[DFT-PBEsol] Zr2Pt3Pd3 (Pmmm): theoretical band gap = 0.00 eV
[DFT-HSE06] CdI2-type SiS2: theoretical band gap = 2.22 eV
[r2SCAN+rVV10] La2EuGe2S8 (Cc): theoretical band gap = 0.35 eV
[r2SCAN+rVV10] Th4GeAsTe2 (P2/m): theoretical band gap = 0.00 eV
[DFT-HSE06] Cs2GeTe3 (C2/m): theoretical band gap = 1.46 eV
[DFT-HSE06] Sn2Si4GeC (Pm), at 6 gigapascals: theoretical band gap = 0.00 eV
[DFT-HSE06] ZrTeS4 (P2/m): theoretical band gap = 1.48 eV
[DFT-r2SCAN] NbW5Mo (Fmm2), (010) biaxial strain, ε_∥ = +2%, ε_⊥ = 0: theoretical band gap = 0.00 eV